DFT results

r²SCAN predicts that the (0 2 1) surface plane of Ga₈Pd₃Tb₃ (Imm2) has a surface energy of 1.19 J/m2. r²SCAN predicts that ZrSc₃C₂S₂ (P3m1) has a formation energy of -1.55 eV/atom. r2SCAN+rVV10 gives SnBa₂CsS₄Cl (P2₁/c) an elastic constant (C46) of 1.4 GPa. vdW-DF3-opt2 predicts that As₄Te₂S (R3̄m) has a volume of 24.3 Å³/atom.